Simulation summary

crystal; space group; system; theory; remark; result
LaMg(100) [Pm-3m] on a ZrSiO4(110) [I4_1/amd] substrate; -; -; r2SCAN+rVV10; -; "smallest cross-interface atomic separation 2.32 Å; dipole-induced potential shift at the interface -1.42 eV"
Ga5P3Se3; Pmm2; temperature: 300, grain: 20; Boltzmann equation in PBEsol; -; "mean κ_L at 300 K (BTE, PBEsol) 8.26 W m⁻¹ K⁻¹; lowest directional κ_L at 300 K from the PBEsol phonon Boltzmann transport equation 5.58 W m⁻¹ K⁻¹; PBEsol-BTE phonon thermal conductivity anisotropy factor (maximum/minimum) at T = 300 K 2.28; average fractional linewidth Γ/ω at T = 300 K from the phonon BTE with PBEsol force constants 0.84 %; ratio of off-diagonal to total phonon thermal conductivity at 300 K in a PBEsol BTE calculation 0.98 %; PBEsol mean LTC in 20 nm grains at 300 K from Boltzmann transport theory 2.711 W m⁻¹ K⁻¹"
SrSnF6; Fm-3m, no. 225; -; DFT (LDA); -; formation energy -3.3 eV atom⁻¹
CoAm2O4; P-1, no. 2; -; r2SCAN+U; Two compounds that might be among its lowest competing phases, Co5Am6O15 (structure by analogy, space group R32, with 26 atoms in its primitive cell) and Co3Am4O10 (structure by analogy, space group P2_1/c, with 68 atoms in its primitive cell), went uncalculated, so the energy above the hull may be too low; energy above the convex hull 188 meV per atom